- orthorhombic ZnTiO3 [Pna21]: MACE-MPA-0 (machine-learned potential) cell volume V (20 atoms) 207.8 Å³
- orthorhombic Rb3SeS2 [Pbam]: r2SCAN+rVV10 cell volume V (Z = 4) 715.2 Å³
- cubic MgZnGe [F-43m]: GGA-PBEsol cell volume V (12 atoms) 221.8 Å³
- tetragonal Ag3Cd3In [I4mm]: r²SCAN cell volume V (Z = 2) 274.8 Å³, volume per atom 19.63 Å³
- rhombohedral TiWMoC2 [R3m]: r²SCAN cell volume V (hexagonal axes, 15 atoms) 174.6 Å³
- orthorhombic CrB: MACE-MPA-0 (machine-learned potential) cell volume V 65.99 Å³, number of atoms in the cell 8
- tetragonal VZn [P4/mmm]: r²SCAN cell volume V 28.80 Å³, number of formula units Z 1
- CCTO (CaCu3Ti4O12): r²SCAN cell volume V 403.2 Å³, number of formula units Z 2
- tetragonal LaMn2Al2 [I4/mmm]: r²SCAN cell volume V (10 atoms) 207.9 Å³, volume per atom 20.79 Å³
- trigonal Ti2SnS5Se [P3m1]: rVV10 cell volume V 193.9 Å³, number of atoms in the cell 9
- tetragonal CaGe [I41/amd]: r²SCAN cell volume V (16 atoms) 396.0 Å³
- akimotoite (MgSiO3): r²SCAN cell volume V (hexagonal axes, Z = 6) 262.8 Å³
- trigonal CsRhMo2O8 [P-3m1]: r²SCAN cell volume V (Z = 1) 227.0 Å³, volume per atom 18.92 Å³
- monoclinic Al5InNP3As2 [Pm]: GFN1-xTB (tight binding) cell volume V 247.2 Å³, number of atoms in the cell 12, volume per atom 20.60 Å³
- tetragonal PdZn3 [I4/mmm]: r²SCAN cell volume V (8 atoms) 111.0 Å³, volume per atom 13.87 Å³
- Ca3In2Te4 [R-3m]: r²SCAN cell volume V (hexagonal axes) 908.5 Å³, number of formula units Z 3